Computed values

1. orthorhombic PbGeSi₂O₈ (Immm): LDA volume of the unit cell (24 atoms) 231.3 Å³
2. cubic CuY (Pm3̄m): r²SCAN volume of the unit cell 41.54 Å³, number of atoms in the cell 2
3. SrPdCu (Imma): r²SCAN volume of the unit cell (12 atoms) 232.3 Å³
4. tetragonal NiLaSrO₄ (I4mm): r2SCAN+rVV10 volume of the unit cell (14 atoms) 178.9 Å³, volume per atom 12.78 Å³
5. Mo2NiP (C2/m): r²SCAN volume of the unit cell 417.0 Å³, number of atoms in the cell 32
6. Ti2V2Si3Pd (Pmmm): PBE volume of the unit cell (8 atoms) 111.3 Å³
7. orthorhombic BeLi₂Cl₄ (Ama2): PBE volume of the unit cell (Z = 4) 649.3 Å³
8. tetragonal WNbCSi (P4/mmm): MACE-MPA-0 (machine-learned potential) volume of the unit cell 53.73 Å³, number of atoms in the cell 4
9. orthorhombic Ga₄Sb₃Bi (Amm2): PET-OMAD-S (machine-learned potential) volume of the unit cell 468.1 Å³, number of atoms in the cell 16
10. fangite (Tl₃AsS₄): vdW-DF2 volume of the unit cell (Z = 4) 1025 Å³, volume per atom 32.02 Å³
11. LiTe (P-1): LDA volume of the unit cell 103.1 Å³, number of atoms in the cell 4
12. TiGeO4 (Pmn21): PBEsol volume of the unit cell (12 atoms) 118.9 Å³
13. alpha-iron disilicide: PET-OMat-S (machine-learned potential) volume of the unit cell 37.55 Å³, number of formula units Z 1, volume per atom 12.52 Å³
14. tetragonal Al₂GaP₂As (I4̄m2): PET-MAD-S 1.6 (machine-learned potential) volume of the unit cell 254.4 Å³, number of formula units Z 2
15. monoclinic ordered Cd₀.₇₅Hg₀.₂₅Sn₀.₅Si₀.₅P₂ (C2): PBEsol volume of the unit cell (32 atoms) 737.5 Å³
16. orthorhombic CdPd₂Ra₂ (Immm): r²SCAN volume of the unit cell 300.7 Å³, number of formula units Z 2
17. trigonal AlScP₂ (P3m1): PET-OMat-S (machine-learned potential) volume of the unit cell (Z = 1) 94.02 Å³
18. rhombohedral ZnHg₂MgTe₄ (R3m): LDA volume of the unit cell (hexagonal axes) 760.4 Å³, number of formula units Z 3
19. monoclinic Nb₂PdTeSe₅ (Cm): rVV10 volume of the unit cell 428.7 Å³, number of formula units Z 2, volume per atom 23.82 Å³
20. triclinic Al₂Ga₃InAs₂Sb₄ (P1): PBEsol volume of the unit cell 331.2 Å³, number of atoms in the cell 12
21. Pt3TeS3Se2 (P3m1): rev-vdW-DF2 volume of the unit cell (Z = 1) 177.7 Å³
22. orthorhombic PtNO₂F₆ (Cmmm): r2SCAN+D3(BJ) volume of the unit cell 254.4 Å³, number of formula units Z 2
23. wurtzite aluminum antimonide: PBEsol volume of the unit cell (4 atoms) 116.2 Å³, volume per atom 29.05 Å³
24. monoclinic SnK₂I₆ (P2₁/c): PBEsol volume of the unit cell 720.7 Å³, number of atoms in the cell 18